Calculated properties

Within r²SCAN+rVV10, VRbFrSe3 (C2/m) is found to have a net spin moment of 0.00 μB per atom.

PuNaKBr6 (P-31c) was studied in r²SCAN+U, where its net spin moment equals 0.44 μB per atom.